Computed values

Compound	Symmetry	System	Method	Remark	Result
La5AgSe8	I-4	electrons	HSE06 with spin–orbit coupling	-	absolute Seebeck coefficient S(T = 900 K) at doping level N = 1e+18 cm⁻³ -614 μV K⁻¹; absolute Seebeck coefficient S(T = 900 K) at doping level N = 1e+19 cm⁻³ -417 μV K⁻¹; absolute Seebeck coefficient S(T = 900 K) at doping level N = 1e+20 cm⁻³ -233 μV K⁻¹; absolute Seebeck coefficient S(T = 900 K) at doping level N = 1e+21 cm⁻³ -116 μV K⁻¹
IrKS₂	R3̄m	-	optB88-vdW	without LO-TO splitting	ω_max(Γ) 342 cm^-1
O₈TaTlZr₂	Cmmm	-	r²SCAN	-	ΔE_hull 59 meV/atom; energy of cohesion 6.57 eV/atom; density 7.46 g cm⁻³; DFT+SOC formation energy -2.880 eV/atom
Ho₃N₂Se	P3̄m1	spin-orbit: if heavy	r2SCAN with the coupling to phonons	-	γ (r2SCAN, with SOC correction if any) 3.12 mJ/(mol K²)
Ca5Au2Sn	I4/mcm	-	r²SCAN	-	K0 39 GPa
La2ScVO6	P21/c	-	r2SCAN+U	-	avg. spin mag. moment per V (own + induced) 2 Bohr magnetons
KNa₂O₅Pu	Immm	-	r²SCAN	-	energy offset ΔE to the next same-spin valence band 0.00 eV
K₂LaO₆Pu	Fm3̄m	-	r2SCAN+U	-	3p orbital population per K atom (occupied states) 6.0; centroid of the occupied K 3p PDOS (E_VBM = 0) -11.94 eV; 5d orbital population per La atom (occupied states) 1.2; centroid of the occupied La 5d PDOS (E_VBM = 0) -2.24 eV; 4f orbital population per La atom (occupied states) 0.3; centroid of the occupied La 4f PDOS (E_VBM = 0) -1.27 eV
Be₂RuTi	Fm3̄m	-	r²SCAN	-	E_form -0.32 eV/atom
magnesium manganese(III) oxide	I4₁/a	-	r2SCAN+U	-	max. phonon frequency 709 cm^-1; highest zone-centre LO frequency 709 cm^-1; average phonon frequency 381 cm^-1; Debye temperature from the first moment of the phonon density of states 731 K; maximum phonon gap 0 cm^-1; zero-point vibrational energy (ZPVE) 70.8 meV/atom
Ba₂Bi₂CuF₁₄Mg	C2/c	-	r2SCAN+U	-	shortest Mg–F bond length 1.91 Å; shortest Cu–F bond length 1.93 Å; shortest Bi–F bond length 2.21 Å; shortest Ba–F bond length 2.65 Å
Pm-3m ScPd3(100) on R-3m NaLuS2(10-14)	-	-	r2SCAN+rVV10	this method failed a lab check: work of separation	ideal work of separation (W_sep) 1.51 J m⁻²